Calculated properties

According to r²SCAN+rVV10, tetragonal ScCo2BSi (space group I4mm) has a cell volume V (10 atoms) of 115.3 Å³ and a volume per atom of 11.53 Å³. According to r²SCAN, Ni3Al2Si (space group P-3m1) has a cell volume V (Z = 1) of 68.10 Å³.